Simulation summary

We ran r2SCAN on tetragonal ordered AgIn0.5Al0.5Te2 (I-4) and found that its Frohlich mass (hole) is 0.44 m₀ and its Fröhlich effective mass for electrons is 0.11 m₀.